Calculated properties

At the HSE level, the Be-P pair (BeIn–PIn) in indium phosphide shows a transition level ε(1+/0) measured from the VBM of 1.14 eV, a transition level ε(1+/0) measured down from the CBM of 0.21 eV, a transition level ε(0/1−) measured from the VBM of 1.25 eV and a transition level ε(0/1−) measured down from the CBM of 0.10 eV.
According to r²SCAN, Fe1 Ga1 Rh2 (P4/mmm, No. 123) has a mean Rh Bader volume of 16.2 Å3, a mean Fe Bader volume of 10.0 Å3 and a mean Ga Bader volume of 10.9 Å3.
At the r²SCAN level, As12 Ni16 Tb5 Zr3 (P-62m, No. 189) shows an average partial charge on terbium by Bader partitioning of 1.63 e, an average partial charge on zirconium by Bader partitioning of 1.64 e, an average partial charge on nickel by Bader partitioning of -0.17 e and an average partial charge on arsenic by Bader partitioning of -0.86 e.
According to DFT-LDA, Ta3FeNi (Cmmm) (1 + 1 superlattice) has a magnetic moment of 0.24 μB per atom.
According to HSE06 + spin-orbit coupling, As3 Sb1 Si2 Zn2 (C2, No. 5) has an equilibrium electron-hole pair density of the undoped crystal at 900 K of 9.3e+15 cm⁻³.
According to r²SCAN, Ru3 Si2 V3 (R3m, No. 160) has a Curie temperature T_C of 396 K, a T_MF of 597 K and a spin-wave bandwidth of 507 meV.
At the r²SCAN level, Co4 Rh1 Zr1 (F-43m, No. 216) shows a ΔH_f of -0.25 eV atom⁻¹.
According to r²SCAN, Ir1 Mn1 S3 (R-3, No. 148) has a density of states at the Fermi energy including spin-orbit interaction of 0.31 per eV per atom and a cohesive energy with SOC of 4.34 eV atom⁻¹.
According to r2SCAN+rVV10 with HSE06 band edges, the tetragonal GeO2(100)/KHgF3(100) heterojunction has a valence-band edge of GeO2 above that of KHgF3 of -0.36 eV and a conduction-band edge of GeO2 above that of KHgF3 of 1.23 eV.
According to r²SCAN, CeHf7O16 (P1) has a stiffness coefficient c44 of 102 GPa, a stiffness coefficient c55 of 96.3 GPa, a stiffness coefficient c66 of 128 GPa, a stiffness coefficient c14 of -1.2 GPa, a stiffness coefficient c15 of 1.8 GPa and a stiffness coefficient c16 of 3.6 GPa.
At the r²SCAN level, As1 Rh2 Si1 (Pmn21, No. 31) shows an unscreened Drude plasma frequency ħω_p of 3.62 eV, a minimum principal-axis bare plasma energy ħω_p,min of 2.42 eV, an energy of the lowest-lying plasmon of 20.33 eV, a solar absorptivity of the opaque material of 53 %, a visible transmittance T_vis at a film thickness of 10 nm of 22 % and a hyperbolic bandwidth of 0.17 eV.
At the r2SCAN+rVV10 level, C17H15BrO4 (Pc, No. 7) shows a per-atom electron population of the occupied C(2p) states of 2.7, a VBM-referenced center of mass of the occupied C 2p partial DOS of -4.96 eV, a per-atom electron population of the occupied H(1s) states of 0.7, a VBM-referenced center of mass of the occupied H 1s partial DOS of -5.28 eV, a per-atom electron population of the occupied O(2p) states of 4.4 and a VBM-referenced center of mass of the occupied O 2p partial DOS of -4.32 eV.
According to r2SCAN + spin-orbit coupling, holes in AlPSe2S2 (P222) has a maximum power factor per unit relaxation time (PF/τ) at 300 K of 5.2 ×10¹⁰ W/(m K² s), a maximum power factor per unit relaxation time (PF/τ) at 600 K of 11 ×10¹⁰ W/(m K² s) and a maximum power factor per unit relaxation time (PF/τ) at 900 K of 14 ×10¹⁰ W/(m K² s).
According to r²SCAN, Cr2 Li2 Se5 Sr1 (P1, No. 1) has a calculated E_g^dir of 1.33 eV.
According to r2SCAN+U+rVV10 and HSE06, Cl9 Rb3 W2 (P63/mmc, No. 194) has a ν of the strongest IR band of 309 1/cm, an integrated molar absorption coefficient of the strongest IR band of 363 km/mol, a ΣI_IR of 1108 km/mol and a max. polar LO freq. of 329 1/cm.
According to HSE, As4 Mg3 Rb2 Sn1 (Cm, No. 8) has a calculated energy gap of 0.31 eV.
According to HSE, Ag2AuSbSe4 (I-4) has a calculated energy gap of 0.00 eV.
According to r²SCAN, the Ni2 Sc1 (100) surface (Fd-3m, No. 227) (terminated by half a layer of Ni, with Sc beneath) has a perpendicular relaxation of the outermost nickel atoms away from the slab's central plane of -0.21 Å.
At the r2SCAN+U level, FeTaO4 (Cmmm) shows a largest spin magnetic moment in an atom-centered sphere of 4.03 μ_B. In experiments on FeTaO4 (P42/mnm), the ordered moment is 2.96 μB (for Fe, 77 K).
According to r2SCAN+U and HSE06, epsilon-ferric oxide has a max. polar LO freq. of 745 1/cm.
At the r2SCAN+rVV10 level, AgTe2Se (R3m) shows a hyperbolic bandwidth of 0.00 eV and a mean imaginary dielectric constant ε₂ due to interband transitions at wavelengths of 800 to 2500 nm of 58.
At the rVV10 level, S6 Ti1 Zr2 (C2/m, No. 12) shows a ΔH_f of -1.60 eV atom⁻¹.
At the r²SCAN level, C3 Nb4 S3 Ta2 (C2/c, No. 15) shows a ΔH_f of -0.91 eV atom⁻¹.
At the GGA-PBEsol level, Cr1 Mn1 Rh6 (P4/mmm, No. 123) shows a unit cell dimension a of 5.291 Å and a c of 3.739 Å.